K2NaTlO3 in P21/c | r2SCAN meta-GGA | distance to the convex hull: 1 meV/atom | atomisation energy per atom: 3.18 eV per atom | crystal density: 4.49 g/cm^3 | heat of formation with spin-orbit effects included: -1.261 eV per atom
Ta2WCr in P4/mmm | r2SCAN meta-GGA | ⟨V_Bader⟩(Ta): 15.5 Å³ | ⟨V_Bader⟩(W): 18.8 Å³ | ⟨V_Bader⟩(Cr): 13.6 Å³
PtIrTe2 in R3m | r2SCAN+D4 | volume: 22.9 Å³ per atom
Sn(SCN)F in Pnma | HSE06 hybrid DFT | computed min. direct gap: 3.84 eV | computed band gap in the presence of spin-orbit coupling: 3.53 eV
In3Sn in I4/mmm | optB88-vdW | computed band-gap energy: 0.00 eV
In–Sb–Te–Se glass (11 at.% In, 57 at.% Sb, 18 at.% Te and 14 at.% Se) | r2SCAN+rVV10 (remark: a learned potential made the glass) | mass per unit volume: 6.066 g/cm^3 | Young's modulus (Y): 30.877 GPa | mean coordination number (MCN): 3.137 | average bond length: 2.876 Å | per-atom formation energy: -0.047 eV per atom
Li4TaNb3O12 in R3, N on O's site, site 9b at 0.01 0.38 0.97 | r2SCAN with HSE06 band edges | transition level ε(3+/2+) measured from the VBM: 1.86 eV | transition level ε(3+/2+) measured down from the CBM: 3.17 eV
Ti5SnSb2 in I4/mcm | r2SCAN meta-GGA | Fermi-level DOS including spin-orbit effects: 0.88 per eV per atom
AgS in Cmcm | r2SCAN meta-GGA | unscreened plasma energy of the conduction electrons: 3.08 eV | lowest principal unscreened plasma frequency: 0.89 eV | lowest bulk plasmon energy: 1.81 eV | photon-energy span of the clear window above the plasmon: 0.00 eV | solar absorptivity of the opaque material: 63 % | visible transmittance T_vis at a film thickness of 10 nm: 76 %
TiNbO4 in Pmma, (100) surface, 7.8 Å film | HSE06 hybrid DFT | surface ionization potential (IP): 4.36 eV
AgVI3 in R-3 | r2SCAN+U+rVV10 shifted to the HSE06 gap | direct absorption onset at α = 1 μm⁻¹: 3.57 eV | computed E_onset − Eg: 0.24 eV | direct absorption onset at α = 10 μm⁻¹: 4.12 eV | direct optical absorption coefficient α at λ = 589 nm: 0.00 per μm | ideal solar cell efficiency η (thickness L = 0.5 μm, direct absorption): 0.9 %
YRh2Au in P4/mmm | r2SCAN meta-GGA | magnetisation μ0M: 0.14 T | P(EF): -34 %
calcium nitride chloride in R-3m | r2SCAN meta-GGA | Vzz at the Ca nucleus: 1.90 ×10²¹ V/m² | asymmetry parameter of the electric field gradient at Ca: 0.00 | absolute value of eQV_zz/h at the calcium nucleus: 1.88 MHz | Ca NQR frequency ν_NQR (highest line): 0.403 MHz | Vzz at the N nucleus: 1.09 ×10²¹ V/m² | asymmetry parameter of the electric field gradient at N: 0.00
(001)-oriented YScIr surface in Pnma, film thickness 12.8 Å | HSE06 hybrid DFT | density of states within about 0.2 eV of the Fermi energy: 0.696 states/eV per atom
P21/m Pt6Si5(001) on I41/a SrAu2O4(100) | r2SCAN+rVV10 with HSE06 band edges (remark: this method failed a lab check: a barrier's change between two metals on one substrate) | n-SBH: 1.31 eV | p-SBH: 1.82 eV
YGaSi in I41md | r2SCAN meta-GGA | ⟨V_Bader⟩(Y): 16.3 Å³ | ⟨V_Bader⟩(Ga): 20.3 Å³ | ⟨V_Bader⟩(Si): 22.5 Å³
MoCr2PtN in P4/mmm | r2SCAN meta-GGA | resistivity–mean free path product along the worst axis: 11.4 ×10⁻¹⁶ Ω m²
CsLa(SO4)2 in P21/c | r2SCAN meta-GGA | shear modulus G: 16.5 GPa | Young's modulus (Y): 42.0 GPa | Poisson's ratio ν: 0.27 | crystal density: 4.07 g/cm^3 | modulus of hydrostatic compression: 27.8 GPa | universal anisotropy index (5G_V/GR + KV/KR − 6): 1.2; vs measured: density = 4.19 g/cm³ (monoclinic)
ZrZnAl2 in Cmmm | PET-MAD-S 1.6 (machine-learned potential) | maximum zone-centre vibrational frequency of the computational cell: 345.7 1/cm
Bi2Fe3O7 in P21 | HSE06 hybrid DFT | computed min. direct gap: 2.25 eV
CaZn6Al in P4/mmm | r2SCAN meta-GGA | ⟨V_Bader⟩(Ca): 14.6 Å³ | ⟨V_Bader⟩(Zn): 19.6 Å³ | ⟨V_Bader⟩(Al): 12.4 Å³
Ba2SrTaO6 in P21/c | r2SCAN meta-GGA | Fermi-level DOS including spin-orbit effects: 0.43 per eV per atom
C10H18O4 in P-1 | r2SCAN+rVV10 | elastic stiffness constant C45: -3.0 GPa | elastic stiffness constant C46: 3.4 GPa | elastic stiffness constant C56: -0.3 GPa
stannite Ag2CdGeSe4 in I-42m, substitutional nitrogen impurity at the selenium site (N_Se), under the most favorable growth conditions for the defect | r2SCAN+rVV10 with HSE06 band edges | formation energy E_f of the defect with charge 0 for a Fermi level at the top of the valence band: 3.01 eV | formation energy E_f of the defect with charge -1 for a Fermi level at the top of the valence band: 3.47 eV
SrAcAl3O7 in Cmm2 | r2SCAN meta-GGA (remark: without LO-TO splitting) | highest Γ-point phonon frequency: 923 1/cm
K2AgNbS4 in Fddd | r2SCAN meta-GGA | crystal density: 3.02 g/cm^3 | signed distance to the hull of all other phases (positive above): -2 meV/atom | atomisation energy per atom: 4.02 eV per atom
Pd6Cu3Sn in P21/m | r2SCAN meta-GGA | tin 5p occupation number per atom: 2.5 | tin 5p band centre (filled states only, Fermi level at zero): -4.26 eV
Sr2CuGaO3S in P4/nmm, vacant oxygen site (Va_O), Wyckoff position 4f (0.75, 0.25, 0.29) | DD-RSH-CAM (remark: further charges may be stable) | transition level ε(2+/1+) measured from the VBM: 1.68 eV | transition level ε(2+/1+) measured down from the CBM: 1.41 eV | transition level ε(1+/0) measured from the VBM: 1.74 eV | transition level ε(1+/0) measured down from the CBM: 1.35 eV
(110)-oriented LaAg2In surface in Fm-3m, LaAg2In termination above LaAg2In | r2SCAN meta-GGA | outward relaxation of surface La atoms relative to the slab center: 0.04 Å | outward relaxation of surface Ag atoms relative to the slab center: 0.12 Å | outward relaxation of surface In atoms relative to the slab center: -0.15 Å
V2Mo2Al in C2/m | r2SCAN meta-GGA | ΔHf: -0.15 eV per atom
hafnium molybdate in P-3m1 | r2SCAN+rVV10 | Mo–O nearest-neighbor distance: 1.70 Å | Hf–O nearest-neighbor distance: 2.06 Å
La4Mg3Co2 in P2/m | r2SCAN meta-GGA | intraband plasma frequency: 2.03 eV | Fermi-surface rms average of vF: 2.28 ×10⁵ m/s | resistivity–mean free path product (ρλ): 29.4 ×10⁻¹⁶ Ω m² | minimum plasma frequency: 1.66 eV | highest plasma frequency ωp in any direction: 2.24 eV | best-axis ρλ: 23.9 ×10⁻¹⁶ Ω m²